Simulation summary

| Crystal | Space group | System | Method | Arithmetic mean of the Voigt and Reuss shear moduli [GPa] | Hill Young's modulus EH [GPa] | Elastic constant C11 [GPa] | Elastic constant C12 [GPa] | Elastic constant C13 [GPa] |
|---|---|---|---|---|---|---|---|---|
| ScAl2N3 | P3m1 | +3% uniaxial strain along [0001] | PBEsol | 55.54 | 149.5 | 305.8 | 109.0 | 69.26 |